C$_{21}$H$_{14}$BrNO (space group P$\bar{1}$, triclinic)
functional: r²SCAN+rVV10
N quadrupolar coupling constant C$_{Q}$ (absolute value): 3.37 MHz
highest nuclear quadrupole resonance frequency of nitrogen: 3.01 MHz
V$_{zz}$(Br): 72.4 ×10²¹ V/m²
EFG asymmetry parameter η at the Br site: 0.12
Br quadrupolar coupling constant C$_{Q}$ (absolute value): 540 MHz
highest nuclear quadrupole resonance frequency of bromine: 271 MHz

Al$_{7}$Au$_{3}$Er (space group R$\bar{3}$c, rhombohedral)
functional: r²SCAN
Er phonon band center: 92 cm^-1
Au phonon band center: 103 cm^-1
Al phonon band center: 258 cm^-1